First-principles data

Within r²SCAN, yttrium magnesium nitride (Y3MgN) in Pmmm is found to have a G of 38.6 GPa, an E-modulus of 95.7 GPa, a Poisson's ratio ν of 0.24, a density ρ of 4.27 g/cm^3, an inverse volume compressibility of 60.1 GPa and a universal anisotropy of 1.7.
Within GGA-PBEsol, the Mg-Pt-Ga compound MgPt6Ga in P4/mmm is found to have a lowest optical phonon frequency at Γ (imaginary shown as negative) of 72.28 1/cm, a phonon-induced electrical resistivity parallel to the basal plane at 300 K of 19.69 uOhm cm, an e-ph resistivity at 300 K (I ∥ c) of 21.37 uOhm cm, a λ of 0.460 and an electron mean free path (EMFP) at 300 K of 5.230 nm.